Simulation summary

Q: What does r²SCAN+rVV10 give for PbO (space group P4/nmm)?
A: The cell volume V (Z = 2) is 79.32 Å³.

Q: What does PBEsol give for Na2CaSbH (space group P4/mmm)?
A: The cell volume V (5 atoms) is 105.8 Å³ and the volume per atom is 21.15 Å³.

Q: What does PBEsol give for MnFe2Pd4Co5 (space group Pmm2)?
A: The cell volume V is 146.8 Å³ and the number of formula units Z is 1.

Q: What does r²SCAN give for MgHfPd2Cu2Al2 (space group P-4m2)?
A: The cell volume V is 120.9 Å³ and the number of formula units Z is 1.